DFT results

Compound  Space group  Case  Functional  Result
Mg2Au2AlGa  P-4m2  -  SCAN  theoretical band-gap energy 0.00 eV
U$_{2}$RbKO$_{6}$  #225  -  PBE0  magnetic moment 0.20 μB per atom
Sr$_{3}$Co$_{2}$CmO$_{8}$  #8  -  HSE06 hybrid DFT  largest absolute local magnetic moment on Cm (within atomic spheres) 6.46 Bohr magnetons; maximum magnitude of the atomic-sphere moment μ(Co) 1.68 Bohr magnetons; maximum magnitude of the atomic-sphere moment μ(O) 0.12 Bohr magnetons
SiTe  #8  hole transport  HSE06 + SOC  S at carrier concentration 1e+18 cm⁻³ and T = 900 K 305 μV/K; S at carrier concentration 1e+19 cm⁻³ and T = 900 K 480 μV/K; S at carrier concentration 1e+20 cm⁻³ and T = 900 K 292 μV/K; S at carrier concentration 1e+21 cm⁻³ and T = 900 K 116 μV/K
La8InGa2  C2/m  -  r2SCAN meta-GGA  real relative permittivity (n² − k²) at 633 nm -7.9; imaginary dielectric function ε$_{2}$(633 nm) 26
Zn0.25Mg0.75Se/Hg0.5Zn0.5Se on InP(001)  -  -  HSE06 + SOC  conduction-band edge of Hg$_{0.5}$Zn$_{0.5}$Se above that of Zn$_{0.25}$Mg$_{0.75}$Se -1.387 eV; valence-band edge of Zn$_{0.25}$Mg$_{0.75}$Se above that of Hg$_{0.5}$Zn$_{0.5}$Se -0.876 eV; theoretical band gap E$_{g}$ of Zn$_{0.25}$Mg$_{0.75}$Se 3.108 eV; theoretical band gap E$_{g}$ of Hg$_{0.5}$Zn$_{0.5}$Se 0.845 eV
Zn$_{2}$CaSi  #166  -  HSE06 hybrid DFT  formation energy from the elements -0.10 eV atom⁻¹
In$_{4}$Ag$_{11}$Mg$_{9}$  #65  -  r2SCAN meta-GGA  EFG V$_{zz}$ (In) 6.75 ×10²¹ V/m²; asymmetry parameter of the electric field gradient at In 0.94; magnitude of the In quadrupole coupling constant 126 MHz; highest In NQR frequency 19.4 MHz
half-Heusler CoZrSb  -  -  RPBE  V/N 19.3 Å³/atom
In$_{3}$Nb$_{2}$Ta$_{4}$C$_{3}$  #15  -  r2SCAN meta-GGA  average net Bader charge per Ta atom 1.27 e; average net Bader charge per Nb atom 1.19 e; average net Bader charge per In atom -0.51 e; average net Bader charge per C atom -1.98 e
Cs3TlIn2Br6  C2/m  -  r²SCAN+rVV10 shifted to the HSE06 gap  photon energy hν at the 1 per micron onset of direct absorption 3.70 eV; theoretical blueshift of the absorption onset from the bandgap 0.43 eV; photon energy hν at the 10 per micron onset of direct absorption 4.11 eV; direct-transition absorption coefficient α(589 nm) 0.00 per μm; theoretical maximum power conversion efficiency of a 0.5 μm thick solar cell from direct absorption 0.7 %
Al$_{5}$AuCo$_{4}$  #123  -  r2SCAN meta-GGA  shear modulus G 92.7 GPa; Young's modulus 235 GPa; Poisson ratio 0.27; ρ$_{calc}$ 7.64 g/cc; B 170 GPa; elastic anisotropy index Aᵁ 0.29
CaMgPO4F  C2/c  +2.25% shear strain between [100] and [010]  HSE06 hybrid DFT  theoretical smallest valence-to-conduction band gap at the same k-point 7.705 eV
GaZnRh$_{2}$  #123  -  r²SCAN+D3(BJ)  V/N 13.2 Å³/atom
Ir$_{5}$Cr$_{3}$  #38  -  r2SCAN meta-GGA  net spin moment μ$_{S}$ from a spin-orbit calculation 1.08 μB per formula unit
V3Fe5Zn2  R3m  -  r2SCAN meta-GGA  ρ$_{calc}$ 7.36 g/cc; decomposition energy (negative if stable) 103 meV/atom; cohesion energy 4.05 eV atom⁻¹; DOS at the Fermi level 0.72 per eV per atom